PBEsol run on Sc2InBN4 in R3m finished: wavenumber of the lowest-lying optical phonon at the Brillouin zone centre (negative if imaginary) = -539.8 1/cm
HSEsol run on Ni3Sb in P63/mmc finished: density of states within about 0.2 eV of the Fermi energy = 0.459 states/eV per atom
r²SCAN run on Sc2WMn5B2 in P4/mbm finished: atomic volume = 12.8 A^3/atom
r²SCAN+U run on ZnCr₂Se₄O₁₂ in Pc, #7 finished: mean atoms-in-molecules (AIM) basin volume for Zn = 10.6 Å3, mean atoms-in-molecules (AIM) basin volume for Cr = 7.8 Å3, mean atoms-in-molecules (AIM) basin volume for Se = 15.0 Å3, mean atoms-in-molecules (AIM) basin volume for O = 14.3 Å3
r²SCAN+D4 run on As₂Se in P3̄m1, #164 finished: modulus of rigidity (G) = 23 GPa, Young's modulus of elasticity = 58 GPa
TM run on wurtzite AlSb in P6₃mc, #186 finished: total energy per atom referenced to the zinc-blende (B3) structure = 5.53 meV/atom
r²SCAN run on Au5In in P4/mmm, Pb substituting for In, 1 in 4 finished: density of states within about 0.4 eV of the Fermi energy = 0.317 states/eV per atom
r²SCAN+rVV10 run on In₂LaSb₂ in Cmcm, #63 finished: La 5d electron count per atom (filled states) = 2.2, occupied La 5d band center relative to the Fermi level = -2.58 eV, La 4f electron count per atom (filled states) = 0.2, occupied La 4f band center relative to the Fermi level = -1.49 eV, In 5s electron count per atom (filled states) = 1.3, occupied In 5s band center relative to the Fermi level = -4.57 eV